Simulation summary

PbSnAg$_5$O$_6$ (space group #149) by MACE-MPA-0 (machine-learned potential) -> cell volume V 197.7 Å³, number of atoms in the cell 13
SrCsBr$_3$ (space group #8) by GGA-PBEsol -> cell volume V (Z = 2) 414.7 Å³
HgOHF (space group #19) by HSE -> cell volume V 216.0 Å³, number of formula units Z 4
CdKRbO$_2$ (space group #107) by r²SCAN -> cell volume V 229.9 Å³, number of atoms in the cell 10
NbTaO$_5$ (space group #25) by SevenNet-0+D3(BJ) (machine-learned potential) (remark: doubtful) -> cell volume V (14 atoms) 178.2 Å³
TiRhCuAl (space group F-43m) by HSE -> cell volume V 221.2 Å³, number of formula units Z 4, volume per atom 13.82 Å³
pyrochlore Pt$_2$Nd$_2$O$_7$ by HSE -> cell volume V 1118 Å³, number of formula units Z 8
HgNO$_4$H (space group #14) by r2SCAN+rVV10 -> cell volume V (Z = 4) 324.0 Å³
Al$_2$Ga$_2$NP$_3$ (space group #156) by MACE-MPA-0 (machine-learned potential) -> cell volume V 145.7 Å³, number of atoms in the cell 8
Ti2Al3 (space group P4/m) by HSE -> cell volume V 158.6 Å³, number of atoms in the cell 10
Tl2TiS3 (space group C2/c) by r2SCAN+rVV10 -> cell volume V (24 atoms) 614.9 Å³
MnIr8 (space group I4/mmm) by r²SCAN -> cell volume V 253.4 Å³, number of formula units Z 2
Zn$_4$KAsP$_2$ (space group #166) by r²SCAN -> cell volume V (hexagonal axes) 493.9 Å³, number of formula units Z 3
ScLuO$_3$ (space group #194) by SevenNet-l3i5+D3(BJ) (machine-learned potential) -> cell volume V 130.3 Å³, number of formula units Z 2
GaCoY (space group #62) by GGA-PBE -> cell volume V 214.2 Å³, number of formula units Z 4
Zn$_6$Cu$_5$Ni (space group #65) by r²SCAN -> cell volume V 295.0 Å³, number of formula units Z 2